First-principles data

orthorhombic AlBP2 (Pmc2_1) by PBEsol -> conventional cell volume 125.3 Å³, number of atoms in the cell 8
tetragonal AgZn2GaSe4 (I-42m) by r2SCAN+rVV10 -> conventional cell volume 374.7 Å³, number of atoms in the cell 16
trigonal LiCaGaF6 (P-31c) by PBE -> conventional cell volume (18 atoms) 228.0 Å³
HfNi6Zn (P-6m2) by r²SCAN -> conventional cell volume (Z = 1) 94.84 Å³
cubic Er4Pd3Cu (Im-3m) by r²SCAN -> conventional cell volume (16 atoms) 325.6 Å³
Ba3TiSn2O9 (P-3m1) by r²SCAN -> conventional cell volume (Z = 1) 204.5 Å³
monoclinic CsRbH2Br2Cl2 (C2) by SCAN+rVV10 -> conventional cell volume 476.0 Å³, number of formula units Z 2, volume per atom 29.75 Å³
Mg4Rh7As6 (Im-3m) by r²SCAN -> conventional cell volume (34 atoms) 528.4 Å³
orthorhombic tridymite (SiO2) (C222_1) by PBE+D3 -> conventional cell volume (24 atoms) 330.0 Å³
monoclinic Ti2RhAl5 (C2/m) by r²SCAN -> conventional cell volume 245.8 Å³, number of formula units Z 2
beta-Co(OH)2 by r²SCAN -> conventional cell volume (5 atoms) 40.00 Å³
rhombohedral SrNi6Al6TiO18 (R-3) by HSE06 -> conventional cell volume (hexagonal axes, 96 atoms) 910.1 Å³